Simulation summary

PET-MAD-S 1.6 (machine-learned potential) run on cubic Mg₃ZnO₄ [Pm3̄m, cubic] finished: conventional cell volume = 75.11 Å³, number of formula units Z = 1
r2SCAN-L run on tetragonal Nb₃Mn₂Pd [P4/mmm, tetragonal] finished: conventional cell volume (Z = 1) = 90.87 Å³, volume per atom = 15.15 Å³
r²SCAN run on orthorhombic Ac₃Cd₂In₃ [Cmcm, orthorhombic] finished: conventional cell volume (Z = 4) = 1008 Å³
r²SCAN run on Al2O3 [Pmc21] finished: conventional cell volume (Z = 2) = 118.4 Å³
r²SCAN run on monoclinic Pb₃Zr₂TiO₉ [Cm, monoclinic] finished: conventional cell volume = 423.9 Å³, number of formula units Z = 2
r²SCAN run on trigonal ditantalum silicide [P3̄m1, trigonal] finished: conventional cell volume = 52.57 Å³, number of formula units Z = 1
r²SCAN run on Ba2SrUO6 [Fm-3m] finished: conventional cell volume (Z = 4) = 708.1 Å³, volume per atom = 17.70 Å³
r²SCAN run on SnCdSe2 [R-3m] finished: conventional cell volume (hexagonal axes, 12 atoms) = 302.8 Å³, volume per atom = 25.23 Å³
r2SCAN+rVV10 run on tetragonal Ba₃Mn₂Cu₄As₂Te₄ [I4/mmm, tetragonal] finished: conventional cell volume (Z = 2) = 738.3 Å³
r²SCAN run on hexagonal HfTi₆In [P6̄m2, hexagonal] finished: conventional cell volume (Z = 1) = 147.2 Å³
r²SCAN run on monoclinic ruthenia [P2₁/m, monoclinic] finished: conventional cell volume (Z = 2) = 70.50 Å³
PET-MAD-S 1.6 (machine-learned potential) run on 211 MAX phase Ti₂CAl finished: conventional cell volume = 111.1 Å³, number of formula units Z = 2, volume per atom = 13.89 Å³